Computed values

At the r2SCAN level, VNi4Pt3 (I4/mmm) shows a field gradient Vzz (V) of 1.48 ×10²¹ V/m², a field gradient's asymmetry (V) of 0.00, a quadrupole coupling size (V) of 1.86 MHz, a highest NQR line (V) of 0.399 MHz, a field gradient Vzz (Ni) of 1.33 ×10²¹ V/m² and a field gradient's asymmetry (Ni) of 0.92.

According to r²SCAN+rVV10, In3SnBr5 (P212121) has a field gradient Vzz (Sn) of -4.22 ×10²¹ V/m² and a field gradient's asymmetry (Sn) of 0.64.

At the r2SCAN level, Y2HfIr2In3 (Amm2) shows a field gradient Vzz (Y) of 8.52 ×10²¹ V/m² and a field gradient's asymmetry (Y) of 0.36.

At the r2SCAN level, Bi2MgPdO6 (P21/c) shows a field gradient Vzz (Bi) of -13.3 ×10²¹ V/m², a field gradient's asymmetry (Bi) of 0.96, a quadrupole coupling size (Bi) of 136 MHz, a highest NQR line (Bi) of 20.8 MHz, a field gradient Vzz (Mg) of -0.68 ×10²¹ V/m² and a field gradient's asymmetry (Mg) of 0.99.

At the r2SCAN level, Ca5Ag4Ge (P4/mmm) shows a field gradient Vzz (Ge) of -6.90 ×10²¹ V/m², a field gradient's asymmetry (Ge) of 0.00, a quadrupole coupling size (Ge) of 32.7 MHz and a highest NQR line (Ge) of 5.45 MHz.

At the r2SCAN level, VFeZn (P3m1) shows a field gradient Vzz (V) of 0.32 ×10²¹ V/m², a field gradient's asymmetry (V) of 0.00, a quadrupole coupling size (V) of 0.402 MHz, a highest NQR line (V) of 0.086 MHz, a field gradient Vzz (Fe) of -0.97 ×10²¹ V/m² and a field gradient's asymmetry (Fe) of 0.00.

According to r2SCAN, VRu3Ir (P21/m) has a field gradient Vzz (V) of 0.56 ×10²¹ V/m², a field gradient's asymmetry (V) of 0.55, a quadrupole coupling size (V) of 0.702 MHz and a highest NQR line (V) of 0.146 MHz.

According to r²SCAN+rVV10, KSrSmBr6 (P-31c) has a field gradient Vzz (K) of 0.35 ×10²¹ V/m², a field gradient's asymmetry (K) of 0.00, a quadrupole coupling size (K) of 0.512 MHz, a highest NQR line (K) of 0.256 MHz, a field gradient Vzz (Sr) of 1.40 ×10²¹ V/m² and a field gradient's asymmetry (Sr) of 0.00.

At the r²SCAN+rVV10 level, BaNiSb2 (Cmcm) shows a field gradient Vzz (Ba) of -1.17 ×10²¹ V/m², a field gradient's asymmetry (Ba) of 0.95, a quadrupole coupling size (Ba) of 6.70 MHz, a highest NQR line (Ba) of 3.82 MHz, a field gradient Vzz (Ni) of 1.33 ×10²¹ V/m² and a field gradient's asymmetry (Ni) of 0.05.

According to r²SCAN+rVV10, CaMgIn2Cl6 (R-3) has a field gradient Vzz (Ca) of 0.95 ×10²¹ V/m², a field gradient's asymmetry (Ca) of 0.00, a quadrupole coupling size (Ca) of 0.941 MHz, a highest NQR line (Ca) of 0.202 MHz, a field gradient Vzz (Mg) of 0.048 ×10²¹ V/m² and a field gradient's asymmetry (Mg) of 0.00.

At the r2SCAN level, Pd8Al2Ge (Immm) shows a field gradient Vzz (Al) of -0.31 ×10²¹ V/m², a field gradient's asymmetry (Al) of 0.59, a quadrupole coupling size (Al) of 1.10 MHz, a highest NQR line (Al) of 0.310 MHz, a field gradient Vzz (Ge) of 2.36 ×10²¹ V/m² and a field gradient's asymmetry (Ge) of 0.18.

According to r2SCAN, LaPd8 (I4/mmm) has a field gradient Vzz (La) of 3.09 ×10²¹ V/m², a field gradient's asymmetry (La) of 0.00, a quadrupole coupling size (La) of 15.4 MHz and a highest NQR line (La) of 3.30 MHz.